Simulation summary

Crystal & Space group & Theory & Bulk modulus [GPa] \\
\hline
Ni6RuPt & P4/mmm & DFT (r2SCAN) & 220 \\
Fe3Ni2Pt6Sn2 & I-43m, #217 & DFT (r2SCAN) & 186 \\
Fe2Pd5Pt & I4/mmm, #139 & hybrid DFT (HSE06) & 191 \\
EuCuGa3 & I4mm, #107 & DFT (r2SCAN) & 74 \\
Ca3Cu3Zn & C2/m, #12 & DFT (r2SCAN) & 46 \\
MgGa2S4 & I-42m, #121 & DFT (r2SCAN) & 47 \\
Y6GaTe3S2 & C2/m, #12 & r2SCAN+rVV10 & 73 \\
CoRuZnSn & F-43m, #216 & DFT (r2SCAN) & 163 \\